[r2SCAN+U] triclinic Cr4O7 (P-1): calculated band gap = 0.00 eV